First-principles data

| formula | space group | functional | result |
|---|---|---|---|
| Zr4Au2C3 | No. 123 | r2SCAN | cell volume (9 atoms) 138.5 Å³ |
| MnSO3F | No. 14 | PBE+U | cell volume (Z = 4) 350.6 Å³ |
| CaLaB12 | No. 123 | r2SCAN | cell volume (14 atoms) 142.2 Å³ |
| Nb2VFe3 | No. 194 | r2SCAN | cell volume (Z = 2) 166.9 Å³ |
| Pd6Ge5Sb | No. 11 | r2SCAN | cell volume 406.3 Å³; number of formula units Z 2 |
| DyNiPtO4 | No. 3 | r2SCAN+U | cell volume 176.0 Å³; number of formula units Z 2 |
| YCBr | No. 12 | rev-vdW-DF2 | cell volume 256.3 Å³; number of formula units Z 4 |
| GdNi4Cd | F-43m | r2SCAN | cell volume (Z = 4) 342.2 Å³ |